Computed values

At the PET-OMat-S (machine-learned potential) level, TaCu2Pd (Pmmn) shows a volume of the unit cell (Z = 2) of 113.1 Å³.